When Pb3S (lead sulfide) (#193) is calculated with r²SCAN+rVV10, the net magnetic moment is 0.00 μB per atom. We ran r²SCAN on SrCaMg2F8 (strontium calcium magnesium fluoride) (#82) (remark: elastically unstable) and found that its density is 3.42 g/cm³. When Hf3S4Te2 (#12) ((100) plane strained biaxially by +2%) is calculated with mBEEF, the density of states within about 0.2 eV of the Fermi level is 0.076 states/eV per atom. When Ho3TaO7 (C2221) is calculated with r²SCAN, the elastic constant (C44) is 109 GPa, the elastic constant (C55) is 102 GPa and the elastic constant (C66) is 80.6 GPa. We ran r²SCAN on Hf2V3Ru (R-3m) and found that its permittivity at 633 nm (ε1) is -11 and its permittivity at 633 nm (ε2) is 40. We ran r²SCAN on Na3AsS4 (#217) and found that its mean electron effective mass is 0.64 electron masses. When Sc2InAlN4 (scandium indium aluminum nitride) (#65) is calculated with LDA (remark: without LO-TO splitting), the highest zone-center phonon frequency is 673 cm⁻¹. We ran HSE06+SOC on Cu4Mo5O17 (copper molybdenum oxide) (#2) (remark: The electrons are so heavy that they may hop rather than move in bands, which the calculation assumes) and found that its undoped conductivity over relaxation time (900 K) is 0.00015 ×10¹⁸ per Ω m s. When Al2In3P3As2 (#8) is calculated with r²SCAN, the calculated smallest direct gap is 1.515 eV. We ran r²SCAN shifted to the HSE06 gap on CaNa3B5O10 (#2) and found that its refractive index at 589 nm (at 36° from a) is 1.53, its refractive index at 589 nm (at 49° from b) is 1.55 and its refractive index at 589 nm (at 32° from c) is 1.58. We ran r²SCAN+rVV10 on Ba6AsP2N (P21/c) and found that its mean electron effective mass is 0.35 electron masses. We ran r²SCAN+rVV10 on C18H10F8 (#2) and found that its calculated least direct gap is 2.20 eV. We ran r²SCAN+rVV10 on C15H10ClFO (P-1) and found that its calculated band gap is 2.26 eV. When KTl2V3F12 (R-3m) is calculated with r²SCAN+SOC, the spin magnetisation is 0.25 T. When Ba2Pt3CuSn4 (P-4m2) is calculated with r²SCAN, the reflectance (450 nm) is 42 %, the reflectance (550 nm) is 60 %, the reflectance (633 nm) is 63 % and the reflectance (650 nm) is 63 %. When a SnS2/BiOI van der Waals heterostructure is calculated with HSE06 with r²SCAN's spin-orbit shift, the calculated lower sheet's gap is 2.01 eV and the calculated upper sheet's gap is 2.46 eV. When a (10-12) slab of Y-Zn-Sn compound YZnSn (#194) is calculated with r²SCAN, the work function is 4.14 eV. When Zr3Fe4Si4 (zirconium iron silicide) (#71) is calculated with r²SCAN, the field gradient Vzz (Fe) is -4.55 ×10²¹ V/m² and the field gradient's asymmetry (Fe) is 0.13. When K3SbTe3 (#198) is calculated with the study of doping limits (r²SCAN+rVV10, against HSE06's band edges), the n-type doping limit below the conduction-band bottom is 0.27 eV, the p-type doping limit above the valence-band top is 0.14 eV and the lower doping limit is 0.14 eV. When TiAmSiO5 (#9) is calculated with HSE06, the sizes of the largest moments within atomic spheres (Am) is 5.53 μB and the sizes of the largest moments within atomic spheres (Ti) is 0.58 μB. When YMn2O5 (yttrium manganese oxide) (#55) (T = 300 K) is calculated with r²SCAN+U, the median free path (heat carriers) is 67 nm, the median speed (heat carriers) is 3.8 km/s and the median lifetime (heat carriers) is 13 ps. We ran r²SCAN on the Ag-Ga-Al compound AgGa2Al (#156) and found that its unscreened plasma energy of free electrons is 9.55 eV, its least unscreened plasma energy over polarisations is 9.23 eV, its lowest plasmon is 13.06 eV, its plasmonic quality −ε1/ε2 at 633 nm is 1.9, its sunlight absorbed by an opaque piece is 13 % and its daylight through a 10 nm film is 13 %. We ran r²SCAN with HSE06 band edges on S substituting for F (SF) in AgAuF4 (silver gold fluoride) (#140) and found that its zero phonon line (hole capture at charge -1) is 1.87 eV, its relaxation energy (hole capture at charge -1) is 0.20 eV, its emission peak if radiative (hole capture at charge -1) is 1.67 eV and its emission width at 300 K (hole capture at charge -1) is 0.24 eV. When half-Heusler BiPtSc is calculated with AK13, the calculated band gap is 0.00 eV.